## CoGeN2 (P6_3/mmc, No. 194)
PBEsol+DMFT results
electronic heat capacity coefficient γ: 6.736 mJ/(mol K²)

## AlB2-type CrB2 (P6/mmm)
PBEsol+DMFT results
electronic heat capacity coefficient γ: 17.940 mJ/(mol K²)
experiment: Sommerfeld coefficient = 13.59 mJ/(mol K²)

## SrNiSi (P4/nmm, No. 129)
PBEsol+DMFT results
electronic heat capacity coefficient γ: 4.671 mJ/(mol K²)

## Ru3AgCu2 (P3m1, No. 156)
PBEsol+DMFT results
electronic heat capacity coefficient γ: 23.112 mJ/(mol K²)